DFT results

- CaFe2PN (Cmcm, orthorhombic), at 600 K: DFT-r2SCAN phonon frequency below which 50% of the heat is carried 98 1/cm, phonon frequency below which 90% of the heat is carried 197 1/cm
- a-HfSiO4–crystalline AgIr interface, interfacial oxygen 2 nm⁻²: DFT-r2SCAN (remark: a learned potential made the glass; this method failed its lab check) effective work function 5.637 eV
- Y2CoPdC (P4/mmm, tetragonal), +2% biaxial strain in the (001) plane: SevenNet-0 (machine-learned potential) average volume per atom 18.5 Å³ per atom
- Ta4CuP (P4/mcc): DFT-r2SCAN electric field gradient (EFG) Vzz at tantalum nuclei 10.4 ×10²¹ V/m², EFG asymmetry (Ta) 0.18, magnitude of e²qQ/h at the Ta site 795 MHz, highest ν_NQR(Ta) 170 MHz, electric field gradient (EFG) Vzz at copper nuclei 0.67 ×10²¹ V/m², EFG asymmetry (Cu) 0.00